Within HSE06 with spin-orbit coupling, rhombohedral thallium calcium bromide in R3c is found to have a ΔE_valley (VBM, HSE06) of 133 meV and an E_g^dir − E_g (HSE06+SOC) of 0.10 eV.